Formula  Space group  Theory  Calculated E$_{gap}$ [eV]  experimental value
Pt$_{2}$SnTe$_{2}$  P6$_{3}$/mmc, #194  r2SCAN+rVV10  0.00  -
2H-tungsten disulphide  -  r2SCAN+D4  1.18  band gap 1.35 eV (layer-type)